Within r2SCAN+rVV10, YIn(BO3)2 (space group R-3) is found to have a DFT (r2SCAN+rVV10) work of adhesion to the silver (001) surface of 0.74 J m⁻², a γ_int with Ag(001) (r²SCAN+rVV10) of 1.62 J m⁻² and a wetting ratio with the silver (001) surface calculated using r2SCAN with the rVV10 van der Waals correction of 0.29.